DFT results

Task: estimate the r²SCAN result for orthorhombic CaSeO$_4$ (Cmce) (at 600 K).
Answer: lattice thermal conductivity (a) 2.1 W/(m K), lattice thermal conductivity (b) 1.6 W/(m K) and lattice thermal conductivity (c) 2.2 W/(m K)

Task: estimate the r2SCAN+rVV10 result for the hexagonal CaAs (0001) surface (P-62m) (outermost layer a half-occupied layer of As, subsurface As and, on the other side, outermost layer a half-occupied layer of As, subsurface 3 Ca).
Answer: mean surface energy 1.05 J/m² and mean tensile surface stress averaged over directions 0.0 N/m

Q: What does r²SCAN give for monoclinic Mo$_4$Ru (C2/m)?
A: The elastic constant (C11) is 421 GPa, the elastic constant (C12) is 217 GPa, the elastic constant (C13) is 200 GPa, the elastic constant (C22) is 408 GPa, the elastic constant (C23) is 180 GPa and the elastic constant (C33) is 460 GPa.

Q: What does HSE06, on the structure from r2SCAN+U give for triclinic Na$_2$CuTiO$_4$ (P-1)?
A: The electronic permittivity is 3.92.

Q: What does HSE06 give for orthorhombic AuPt (Pmmn)?
A: The calculated band gap is 0.0 eV.
In experiments on Au0.5Pt0.5 (alloy), the band gap is 0 eV (metallic, no gap).

Task: estimate the r2SCAN with HSE06 band edges result for the v$_\text{V}$ defect in rhombohedral Ba$_3$V$_2$O$_8$ (R-3m) (in the growth that favours it most).
Answer: formation energy with Fermi level at valence band top (charge -3) 13.98 eV, formation energy with Fermi level at valence band top (charge -4) 18.43 eV and formation energy with Fermi level at valence band top (charge -5) 22.32 eV

Q: What does SevenNet-0 (machine-learned potential) give for cubic TiIr$_3$ (Pm-3m) (on the lattice of TiNi3)?
A: The lowest optical phonon at the zone centre (negative if imaginary) is 115.2 cm⁻¹.

Q: What does r2SCAN with HSE06 band edges give for the F$_\text{S}$ defect in stannite Cu$_2$BeSnS$_4$ (in the growth that favours it most)?
A: The formation energy with Fermi level at valence band top (charge -1) is 2.23 eV.

Task: estimate the SCAN result for monoclinic Mg$_7$Be$_{16}$N$_{15}$ (C2/m).
Answer: volume 8 Å³ per atom

Task: estimate the r2SCAN + SOC result for monoclinic FePd$_6$Au$_2$ (C2/m).
Answer: orbital moments (spins along b, Au) 0.024 μB

Q: What does r²SCAN give for GdSF (P4/nmm) (at 300 K)?
A: The lattice thermal conductivity (a) is 5.5 W/(m K), the lattice thermal conductivity (b) is 5.5 W/(m K) and the lattice thermal conductivity (c) is 4.3 W/(m K).

Task: estimate the PET-OMat-S (machine-learned potential) result for trigonal InMnVF$_6$ (P312).
Answer: bulk modulus 30 GPa

Task: estimate the vdW-DF3-opt2 result for monoclinic SiSeS (P2$_1$/c).
Answer: density 3.14 g/cm³ and energy above competing phases 8 meV/atom
Experiment gives SiSeS (phase not stated) a density of 2.63 g/cm³ (orthorhombic, shock-synthesised).

Q: What does LDA give for rhombohedral ordered Ta$_{0.75}$Nb$_{0.25}$Te$_2$ (R-3m)?
A: The volume is 26 Å³ per atom.

Q: What does r²SCAN give for Sr3Pd8Ag (R3m)?
A: The mean Bader charge (Sr) is 1.35 e, the mean Bader charge (Pd) is -0.51 e and the mean Bader charge (Ag) is 0.01 e.

Q: What does r2SCAN+rVV10 give for Pnnm CuSe2(010) on P63/mmc K3Sb(10-11)?
A: The shortest distance across is 2.57 Å and the interface dipole is 2.78 eV.